Calculated properties

## cubic VMnIn2 [F-43m, no. 216]
DFT-HSE06 results
lowest optical phonon at the zone centre (negative if imaginary): 91.62 cm⁻¹